First-principles data

| crystal | space group | case | functional | remark | result | experimental value |
|---|---|---|---|---|---|---|
| orthorhombic BeSiN2 | Pna21 | - | r²SCAN | - | hole Fröhlich polaron binding energy 228 meV; Fröhlich binding energy for electrons 108 meV | - |
| PbMg3SeTe3 | Pmm2 | - | PET-MAD-S 1.6 (machine-learned potential) | - | minimum optical phonon frequency ω$_{min}$ at the Γ point (imaginary modes negative) 32.35 cm^-1 | - |
| SrMn2AsP | I4mm | - | r2SCAN shifted to the HSE06 gap | - | n$_{o}$(589 nm) 3.65; refractive index along the c axis at 589 nm 3.85 | - |
| Pb3SnSe3Te | R3m | - | PBEsol | - | isotropic shear modulus μ (Hill approximation) 28.84 GPa; E$_{Hill}$ 72.74 GPa; elastic tensor component C$_{11}$ 88.04 GPa; elastic tensor component C$_{12}$ 25.09 GPa; elastic tensor component C$_{13}$ 39.72 GPa; elastic tensor component C$_{33}$ 71.56 GPa | - |
| MgMnO$_{7}$P$_{2}$ | P2$_{1}$/c, No. 14 | - | HSE06 | - | theoretical bandgap energy 5.6 eV | - |
| Ba2B2O5 | Immm | - | r²SCAN | - | energy separation between the two highest valence bands 0.88 eV | - |
| AlO$_{2}$Tl | Fd$\bar{3}$m, No. 227 | holes | HSE06 + SOC | - | peak relaxation-time-normalized power factor at 300 K 36 ×10¹⁰ W/(m K² s); peak relaxation-time-normalized power factor at 600 K 58 ×10¹⁰ W/(m K² s); peak relaxation-time-normalized power factor at 900 K 68 ×10¹⁰ W/(m K² s) | - |
| Cr$_{4}$V$_{2}$W$_{3}$ | P$\bar{3}$m1, No. 164 | - | r²SCAN | - | heat of formation 0.1 eV per atom | - |
| Cl$_{6}$Cu$_{2}$Fr$_{3}$ | I4/mmm, No. 139 | - | r2SCAN+rVV10 | - | minimum copper–chlorine bond distance d$_{min}$ 2.39 Å; minimum francium–chlorine bond distance d$_{min}$ 3.43 Å | - |
| Ba$_{3}$Ga$_{3}$Pd | Cmcm, No. 63 | - | r²SCAN | - | EFG tensor eigenvalue V$_{zz}$ for Pd 13.9 ×10²¹ V/m²; η$_{Q}$(Pd) 0.66; modulus of the palladium nuclear quadrupole coupling e²Qq/h 222 MHz; highest ν$_{NQR}$(Pd) 62.2 MHz | - |
| n = 2 Ruddlesden–Popper Ba$_{3}$Hf$_{2}$S$_{7}$ | - | electrons | r2SCAN + SOC | The undoped crystal's own electrons and holes change the coefficient by 10 μV/K or more up to 10¹⁸ per cm³ at 900 K, and the second set's often at heavier doping and lower temperature too. Those values hang on the gap, and on giving electrons and holes the same relaxation time. r2SCAN usually makes a gap too narrow. HSE06 gives these bands a gap of 1.49 eV | Seebeck coefficient S at T = 300 K and doping concentration 1e+18 cm⁻³ -419 μV/K; Seebeck coefficient S at T = 300 K and doping concentration 1e+19 cm⁻³ -224 μV/K; Seebeck coefficient S at T = 300 K and doping concentration 1e+20 cm⁻³ -78 μV/K | - |
| Ge$_{3}$SiSn$_{6}$ | Imm2, No. 44 | - | optB86b-vdW | - | DOS near E$_{F}$ (about ±0.4 eV) 0.136 states/eV per atom | - |
| LaLuCu2O2S2 | P4mm | - | r²SCAN | - | density-of-states mass of conduction electrons 0.39 m_e; effective density of states at the conduction band edge at 300 K 6.1e+18 per cm³; splitting between the lowest and second-lowest conduction bands 0.26 eV; hole effective mass m$_{p}$* 1.2 m_e; hole density-of-states effective mass 2.6 m_e; N$_{v}$ at 300 K 1e+20 per cm³ | - |
| Pb$_{3}$S$_{4}$Tl | Pmmm, No. 47 | - | r2SCAN+rVV10 | - | average volume per atom 26 Å3/atom | - |
| CaO | Pm-3m | (221) surface | r²SCAN | - | E$_{surf}$ 0.3 J/m2 | CaO (Fm-3m): mean surface energy 1.31 J/m² (296 K, total surface energy, heat of solution) |
| GeRu$_{4}$Si$_{3}$Sr$_{2}$ | Amm2, No. 38 | P = 10 GPa | HSE06 | - | theoretical bandgap energy 0.0 eV | - |